Simulation summary

HISS+SOC run on Ir2ZrSc (P4/mmm, tetragonal) finished: volume of the conventional unit cell = 68.35 Å³, number of atoms in the cell = 4
PET-OMat-S (machine-learned potential) run on Al4CuAu (I422, tetragonal) finished: unit cell volume = 196.0 Å³, number of atoms in the cell = 12
r²SCAN+rVV10 run on C9H5N (P-1, triclinic) finished: unit cell volume (Z = 2) = 322.0 Å³
r²SCAN run on Cs2Rb2TiO4 (P-1) finished: cell volume = 433.3 Å³, number of atoms in the cell = 18, volume per atom = 24.07 Å³